Simulation summary

Calculations on HgB2C8N8 in P-3m1 (at 1 GPa) with r2SCAN+rVV10 (remark: doubtful) yield a hole conductivity effective mass (directional harmonic mean) of 3.858 m_e.